First-principles data

C<sub>12</sub>H<sub>18</sub>Dy<sub>2</sub>N<sub>2</sub>NiO<sub>20</sub> in P-1, #2 by r²SCAN+U+rVV10 -> field gradient Vzz (N) -8.08 ×10²¹ V/m², field gradient's asymmetry (N) 0.40, quadrupole coupling size (N) 3.99 MHz, highest NQR line (N) 3.39 MHz, field gradient Vzz (Ni) -4.64 ×10²¹ V/m², field gradient's asymmetry (Ni) 0.54
Ca4SnS5 in I4/mmm by r²SCAN -> field gradient Vzz (Sn) 5.98 ×10²¹ V/m², field gradient's asymmetry (Sn) 0.00